Formula, Space group, Functional, Remark, Result
CoPt4, No. 87, SevenNet-0 (machine-learned potential), -, cell volume V 149.9 Å³; number of formula units Z 2; volume per atom 14.99 Å³
CuAu-ordered InGaP2, -, DFT-PBE, -, cell volume V 94.79 Å³; number of atoms in the cell 4
Al3N2Sb, No. 71, DFT (LDA), doubtful: it relaxed to a cell whose proportions differ from the given one's by over 8%, cell volume V 166.5 Å³; number of formula units Z 2
CaPd4InSn2, No. 166, DFT (r2SCAN), -, cell volume V (hexagonal axes) 447.4 Å³; number of formula units Z 3
D022 titanium trialuminide, -, DFT-PBE, -, cell volume V 127.4 Å³; number of formula units Z 2
TaNbCN, No. 160, MACE-MPA-0 (machine-learned potential), -, cell volume V (hexagonal axes) 133.9 Å³; number of atoms in the cell 12
SrCaPd2O6, No. 38, MACE-MPA-0 (machine-learned potential), -, cell volume V 243.3 Å³; number of formula units Z 2
Co2VGa, No. 225, "PET-OMat (a learned potential that was trained on PBE), at its own relaxed structure and not DFT's", -, cell volume V 191.4 Å³; number of atoms in the cell 16
K2Y2ZnO5, No. 156, hybrid DFT (HSE06), -, cell volume V 152.0 Å³; number of atoms in the cell 10
BiGa3S2Te4, R3m, rVV10, -, "cell volume V (hexagonal axes, 30 atoms) 816.8 Å³"
BaPtSn, No. 187, hybrid DFT (HSE06), -, cell volume V 89.57 Å³; number of formula units Z 1; volume per atom 29.86 Å³
TiVN, No. 65, DFT (r2SCAN), -, cell volume V (Z = 4) 137.1 Å³
TiNb2N3, Cmcm, PET-OMAD-S (machine-learned potential), -, cell volume V 241.7 Å³; number of atoms in the cell 24; volume per atom 10.07 Å³
tetragonal TiIr, -, OFR2, -, cell volume V 29.42 Å³; number of formula units Z 1; volume per atom 14.71 Å³
WBe22, No. 227, DFT (r2SCAN), -, cell volume V 1542 Å³; number of atoms in the cell 184
Lu2BrClI4, No. 6, rVV10, -, cell volume V (8 atoms) 283.2 Å³
LiBiO2, No. 194, SevenNet-l3i5 (machine-learned potential), -, cell volume V 140.1 Å³; number of atoms in the cell 8
Ti (titanium), No. 70, GFN1-xTB (tight binding), doubtful: it relaxed to a cell whose proportions differ from the given one's by over 8%, cell volume V (8 atoms) 149.8 Å³; volume per atom 18.72 Å³
3R beta-CuCNS, -, PET-OMat-S (machine-learned potential), -, cell volume V (hexagonal axes) 210.3 Å³; number of formula units Z 3
Zr2Ag, No. 139, EAM (force field), doubtful: it relaxed to a cell whose proportions differ from the given one's by over 8%, cell volume V (Z = 2) 128.4 Å³
BaSn, No. 63, DFT-PBE, -, cell volume V (8 atoms) 322.6 Å³; volume per atom 40.32 Å³
Cd4AsPAt2, No. 82, hybrid DFT (HSE06), -, cell volume V 553.1 Å³; number of formula units Z 2
Mn4FePtNi4, No. 83, hybrid DFT (HSE06), doubtful: it relaxed to a cell whose proportions differ from the given one's by over 8%, cell volume V 136.0 Å³; number of formula units Z 1; volume per atom 13.60 Å³
Zr2RhGe2, No. 12, DFT (r2SCAN), -, cell volume V (20 atoms) 354.6 Å³